Computed values

## Rb2CuAs [Cmcm]
GGA-PBE results
calculated density: 3.97 g/cm3
energy relative to competing phases: -20 meV per atom
cohesive energy of the solid: 2.32 eV per atom